Simulation summary

Task: estimate the HISS result for RhAlCu4 in P4/mmm.
Answer: volume of the unit cell 74.68 Å³ and number of atoms in the cell 6

Task: estimate the PBEsol result for ScAuS2 in R3m.
Answer: unit cell volume (hexagonal axes, Z = 3) 237.8 Å³ and volume per atom 19.82 Å³

Q: What does RPBE give for hafnium diboride in No. 65?
A: The volume of the conventional unit cell is 60.64 Å³ and the number of formula units Z is 2.

Q: What does r2SCAN+U give for Li2CrF5 in C2/m?
A: The volume of the conventional unit cell is 179.2 Å³ and the number of formula units Z is 2.

Q: What does LDA give for Cd2Zn3S2Se3 in R3m?
A: The conventional cell volume (hexagonal axes) is 691.0 Å³, the number of formula units Z is 3 and the volume per atom is 23.03 Å³.

Q: What does MS1 give for KLiCdS2 in P3m1?
A: The unit cell volume (Z = 1) is 118.4 Å³ and the volume per atom is 23.67 Å³.

Q: What does PBEsol give for Cu2SbTe in No. 38?
A: The cell volume (Z = 2) is 162.2 Å³.

Task: estimate the r2SCAN result for Be2Zn3Al5As5Te5 in No. 17.
Answer: unit-cell volume 976.0 Å³ and number of atoms in the cell 40

Task: estimate the PBEsol result for Rh2CuSi in Fm-3m.
Answer: volume of the conventional unit cell 197.6 Å³ and number of formula units Z 4

Q: What does HSE06 give for Nb2V3Zn in No. 38?
A: The cell volume V is 180.6 Å³, the number of atoms in the cell is 12 and the volume per atom is 15.05 Å³.

Q: What does HSE06 give for Hf3Pt2NiGe3 in No. 156?
A: The unit-cell volume is 165.2 Å³ and the number of atoms in the cell is 9.

Task: estimate the rev-vdW-DF2 result for hcp holmium.
Answer: unit cell volume 60.16 Å³, number of atoms in the cell 2 and volume per atom 30.08 Å³